Simulation summary

Formula, Space group, Method, Remark, Result
NbSi₂N₄, P3̄m1, r2SCAN+rVV10, -, conventional cell volume 73.92 Å³; number of atoms in the cell 7
CoRh₁₂Pt₃, P4/mmm, DFT-r2SCAN, -, unit-cell volume (16 atoms) 222.6 Å³
Al₃BSb₂As₂, Amm2, SevenNet-0 (machine-learned potential), -, cell volume (Z = 2) 376.2 Å³; volume per atom 23.51 Å³
Na₂PdC₂, P3̄m1, DFT-PBEsol, -, conventional cell volume (Z = 1) 89.72 Å³
zinc-blende InSb, F-43m, DFT-PBEsol, -, unit-cell volume 277.4 Å³; number of formula units Z 4
BiSO, I4/mmm, SevenNet-0 (machine-learned potential), -, unit cell volume (Z = 4) 231.4 Å³
PbGe, P3m1, DFT-PBE, -, unit-cell volume 171.0 Å³; number of atoms in the cell 6; volume per atom 28.49 Å³
NiPd₄Ag₃, Fmmm, MACE-MPA-0 (machine-learned potential), -, unit-cell volume 506.4 Å³; number of atoms in the cell 32
rock-salt calcium telluride, Fm3̄m, r2SCAN+rVV10, -, unit cell volume 255.8 Å³; number of formula units Z 4
Sr₂PaN₃, C2/m, r2SCAN+rVV10, -, conventional cell volume (24 atoms) 413.0 Å³; volume per atom 17.21 Å³
KPt₂Zn₃, P6/mmm, DFT-r2SCAN, -, volume of the unit cell 114.1 Å³; number of formula units Z 1; volume per atom 19.02 Å³
LuAu₂, I4/mmm, DFT-r2SCAN, -, volume of the unit cell (Z = 2) 118.7 Å³
Gd3Os, Pnma, DFT-r2SCAN, -, volume of the unit cell 437.8 Å³; number of formula units Z 4; volume per atom 27.36 Å³
InAl₃PAs₃, R3m, DFT-PBEsol, -, cell volume (hexagonal axes) 562.9 Å³; number of formula units Z 3
Sn₇Si, P3m1, AM05, -, conventional cell volume 264.8 Å³; number of formula units Z 1; volume per atom 33.10 Å³
MnCu₂P₂, P4̄m2, DFT-PBE, -, cell volume (Z = 1) 75.35 Å³
Ca₂MgAs₂, Cmc2₁, DFT-HSE06, -, cell volume V 508.8 Å³; number of formula units Z 4
Ir4Pd, I4/m, DFT-HSE06, -, unit-cell volume (10 atoms) 140.9 Å³
K₃MoF₇, Cm, r2SCAN+U, -, unit-cell volume (22 atoms) 380.8 Å³
DyFeSi, P4/nmm, DFT-r2SCAN, -, cell volume (6 atoms) 107.9 Å³
tetragonal K2SnCl6, P4/mnc, DFT-PBE, -, conventional cell volume (18 atoms) 542.7 Å³
Hg₃Zn₅S₇Se, P3m1, DFT-r2SCAN, -, unit-cell volume 356.1 Å³; number of formula units Z 1
NaLuSn, F4̄3m, DFT-r2SCAN, -, conventional cell volume (Z = 4) 366.6 Å³
mercuric selenide, P3₂21, DFT (LDA), doubtful: it relaxed to a cell whose proportions differ from the given one's by over 8%, cell volume V (6 atoms) 136.8 Å³
La₂AlSn, Amm2, MS0, -, cell volume V 244.9 Å³; number of atoms in the cell 8
YNi₂Ge₂, I4/mmm, MACE-MPA-0 (machine-learned potential), -, conventional cell volume (10 atoms) 162.5 Å³
MoTiSTe₃, P3m1, PBE+D3(BJ), -, unit cell volume 137.7 Å³; number of formula units Z 1; volume per atom 22.94 Å³
TaW₅N₆, C2/m, DFT (LDA), -, unit cell volume 238.6 Å³; number of atoms in the cell 24
HfAg, P4/nmm, DFT-r2SCAN, -, cell volume 76.92 Å³; number of formula units Z 2
ScMg₃, P6₃/mmc, DFT-PBEsol, -, conventional cell volume (Z = 2) 179.2 Å³
InGaAlN₃, P3m1, PET-OMat-S (machine-learned potential), -, cell volume (Z = 1) 76.54 Å³
CoTcO3, R32, DFT-r2SCAN, -, "unit cell volume (hexagonal axes, 30 atoms) 318.0 Å³; volume per atom 10.60 Å³"